formula & system & theory & remark & mixing enthalpy ΔH$_{mix}$ with respect to BiBr$_3$ and BiCl$_3$ in the same 2D structure [meV per atom] \\
\hline
Bi$_2$BrCl$_5$ & 2D sheet & PET-OMAD-S (machine-learned potential) & doubtful: the cell and its end members may not have kept one structure & 0.304 \\